Computed values

According to DFT (r2SCAN), amorphous Fe76Y10Co8B6 (remark: a learned potential made the glass) has a density of 7.09 g/cm³.
At the DFT-PBEsol level, ZnIr5NiLi3 (Cm) shows a density of 13.91 g/cm³, an energy above competing phases of 77 meV/atom and a states at Fermi level of 0.65 per eV per atom.
At the r2SCAN+rVV10 level, melt-quenched amorphous Te-Ge-Sb (27.3 at.% Ge and 18.2 at.% Sb, balance Te) (remark: a learned potential made the glass) shows a density of 5.63 g/cm³.
At the DFT-PBEsol level, AlMg4Sc3 (P4mm) shows a density of 2.49 g/cm³, an energy above competing phases of 18 meV/atom and a states at Fermi level of 0.65 per eV per atom.
At the r2SCANh level, AlAg16B15Se32 (I-4) shows a density of 5.96 g/cm³ and an energy above competing phases of 49 meV/atom.
According to r2SCAN+U, Cu3Ca2O5 (Cmmm) has a density of 4.94 g/cm³ and an energy above competing phases of 29 meV/atom.
According to DFT (r2SCAN), Pb16Hf32O (I-42m) (without spin polarization) has a density of 13.86 g/cm³, a cohesive energy of 5.37 eV/atom and a states at Fermi level of 0.38 per eV per atom.
According to DFT (r2SCAN), SnTi4C2 (R-3m) has a density of 5.56 g/cm³.